First-principles data

Al1 Hg1 I1 Se1 (space group P3m1, trigonal) / HSE06 / conventional cell volume 140.7 Å³ / number of atoms in the cell 4
Bi1 Ca1 Na1 (space group F$\bar{4}$3m, cubic) / r2SCAN / conventional cell volume 418.8 Å³ / number of formula units Z 4 / volume per atom 34.90 Å³
NbW4Mo5 (space group P4/mmm) / PBEsol / conventional cell volume 156.6 Å³ / number of atoms in the cell 10
Re2S3Te (space group Pmn2_1) / rev-vdW-DF2 / conventional cell volume 234.8 Å³ / number of atoms in the cell 12
As1 P3 S8 Se8 Tl4 (space group C2, monoclinic) / PET-OMat-S (machine-learned potential) / conventional cell volume (Z = 2) 1431 Å³ / volume per atom 29.82 Å³
C1 Ge3 (space group R$\bar{3}$m, rhombohedral) / PBEsol / conventional cell volume (hexagonal axes) 412.3 Å³ / number of formula units Z 6
ordered In$_{0.75}$Ga$_{0.25}$Sb (space group P4/mmm, tetragonal) / PBEsol / conventional cell volume (8 atoms) 212.0 Å³
La2W2O9 (space group P-1) / r2SCAN / conventional cell volume 350.7 Å³ / number of formula units Z 2
Nb1 O8 Sc2 Ta1 (space group Immm, orthorhombic) / r2SCAN / conventional cell volume 286.4 Å³ / number of formula units Z 2
F7 In1 Sn1 (space group P$\bar{1}$, triclinic) / r2SCAN+rVV10 / conventional cell volume (18 atoms) 230.4 Å³ / volume per atom 12.80 Å³
PdP2O6 (space group Pmna) / N12 / conventional cell volume (18 atoms) 258.4 Å³
Fe3Pt2Ni5 (space group P2/m) / MACE-MPA-0 (machine-learned potential) / conventional cell volume 123.9 Å³ / number of atoms in the cell 10 / volume per atom 12.39 Å³
C1 Hf2 Zr1 (space group C2/m, monoclinic) / MACE-MPA-0 (machine-learned potential) / conventional cell volume (8 atoms) 146.3 Å³
η2-AlCu / PBEsol / conventional cell volume 272.1 Å³ / number of atoms in the cell 20
N2 Nb1 Ti3 (space group Imm2, orthorhombic) / r2SCAN / conventional cell volume 154.4 Å³ / number of atoms in the cell 12 / volume per atom 12.87 Å³
UPSe (space group P4/nmm) / r2SCAN / conventional cell volume 130.1 Å³ / number of formula units Z 2